DFT results

Formula  Functional  Direct electron Auger coefficient Cn (log10) [cm⁶/s]  Height of the lowest X or L conduction-band minimum [eV]
In4AsP3 (ε = +1.8%)  VASP (HSE06, coarse mesh)  -30.23  0.897